| Compound | Space group | Theory | Result |
|---|---|---|---|
| C14H8Mn2N2O10 | P21/c, #14 | r2SCAN+rVV10 | avg. Bader charge (N) -1.35 e; avg. Bader charge (H) 0.37 e; avg. Bader charge (Mn) 1.59 e; avg. Bader charge (C) 0.67 e; avg. Bader charge (O) -1.28 e |
| ordered RhSn0.5Si0.5 | P21/c, #14 | r²SCAN | avg. Bader charge (Rh) -0.78 e; avg. Bader charge (Sn) 0.68 e; avg. Bader charge (Si) 0.88 e |
| UNb2O7 | Cmcm, #63 | r2SCAN+U | avg. Bader charge (U) 2.73 e; avg. Bader charge (Nb) 2.86 e; avg. Bader charge (O) -1.21 e |
| NbW2Mo3 | Imma, #74 | r²SCAN | avg. Bader charge (Nb) 0.62 e; avg. Bader charge (W) -0.23 e; avg. Bader charge (Mo) -0.05 e |